Computed values

Cs2Cu2GeBr6 (#12) was studied in HSE06 hybrid DFT, where its calculated VBM–CBM gap equals 2.03 eV.

TiRhCoZn (#216) was studied in HSE06 hybrid DFT, where its calculated VBM–CBM gap equals 0.00 eV.

Within r2SCAN meta-GGA, ThAs8O18 (#15) is found to have a calculated VBM–CBM gap of 4.47 eV.

Within LC-ωPBE, ZnGePAs (#9) is found to have a calculated VBM–CBM gap of 5.93 eV.

Within r2SCAN+U, Co3OF5 (P-1) is found to have a calculated VBM–CBM gap of 1.31 eV.

TiVSe4 (C2/m) was studied in HSE06 hybrid DFT, where its calculated VBM–CBM gap equals 0.00 eV.

Within r2SCAN+rVV10, K3Er2SbTe6 (#12) (remark: 4f levels left out) is found to have a calculated VBM–CBM gap of 2.16 eV.

C18H14ClN3O3 (#2) was studied in HSE06 hybrid DFT, where its calculated VBM–CBM gap equals 4.18 eV.